Formula & Symmetry & Functional & Remark & Calculated band gap [eV] \\
\hline
In2Ga3P4As & #160 & r²SCANh & - & 1.17 \\
K3As2Te4 & #14 & DD-RSH-CAM with spin-orbit coupling & - & 2.21 \\
ZrSnO4 & #19 & DFT-HSE06 & - & 4.33 \\
WSn2S5Te & #156 & r²SCAN+D3(BJ) & - & 0.00 \\
Na2SO4 & P6222 & r²SCAN+rVV10 & - & 5.17 \\
K3Nd2ErO6 & C2/m & DFT-HSE06 & 4f levels left out & 5.24 \\
HgZnSe2 & #31 & DFT-HSE06 & - & 0.87 \\
Ba4Mg & #87 & DFT-r2SCAN & - & 0.00 \\
BaSm2PdO5 & #127 & DFT-HSE06 & 4f levels left out & 4.03 \\
In2S2Te & Immm & DFT-HSE06 & - & 0.00 \\
K3InSb2 & #72 & DFT-HSE06 & - & 1.45 \\
LiBa2NS & #123 & DFT-HSE06 & doubtful & 0.50 \\